Simulation summary

* CN2V3W (space group Imm2): PET-OMAD-S (machine-learned potential) volume of the conventional unit cell (14 atoms) 136.9 Å³
* Ti3Sn (space group Cmcm): HSE06 hybrid DFT volume of the conventional unit cell 281.6 Å³, number of atoms in the cell 16
* MnCoSn (space group P63/mmc): r2SCAN meta-GGA volume of the conventional unit cell 90.24 Å³, number of formula units Z 2
* AsSeZr (space group Immm): rev-vdW-DF2 volume of the conventional unit cell (Z = 4) 244.9 Å³
* P2V (space group P6/mmm): SCAN volume of the conventional unit cell (3 atoms) 38.86 Å³
* La4O8Pd3 (space group I4/mmm): HSE06 hybrid DFT volume of the conventional unit cell 437.7 Å³, number of formula units Z 2, volume per atom 14.59 Å³
* AuCaPtSr (space group F-43m): PET-OMAD-S (machine-learned potential) volume of the conventional unit cell 371.9 Å³, number of atoms in the cell 16
* SrLaCu2O6 (space group P4/mmm): r2SCAN meta-GGA volume of the conventional unit cell (Z = 1) 112.5 Å³
* GaCl3 (space group C2/m): RPBE (remark: it relaxed far from the starting structure) volume of the conventional unit cell (Z = 4) 741.1 Å³
* ZnHgSe2 (space group P-4m2): PET-OMAD-S (machine-learned potential) volume of the conventional unit cell 101.5 Å³, number of formula units Z 1, volume per atom 25.37 Å³
* F6TcTl (space group R-3m): r2SCAN meta-GGA volume of the conventional unit cell (hexagonal axes, Z = 3) 384.0 Å³
* CoMo3 (space group R-3m): EAM (force field) (remark: not the ground state) volume of the conventional unit cell (hexagonal axes) 178.7 Å³, number of atoms in the cell 12, volume per atom 14.89 Å³